Calculated properties

Calculations on Au6Cu5V (Immm, no. 71) with DFT (r2SCAN) yield an average Bader volume of V of 10.4 Å3, an average Bader volume of Cu of 11.2 Å3 and an average Bader volume of Au of 18.7 Å3.